N12 run on Sb3GaN2As2 (Cmm2, orthorhombic) finished: unit cell volume (Z = 2) = 334.0 Å³, volume per atom = 20.88 Å³
PET-OMat-S (machine-learned potential) run on TiCrN2 (P4/mmm, tetragonal) finished: unit cell volume = 36.96 Å³, number of formula units Z = 1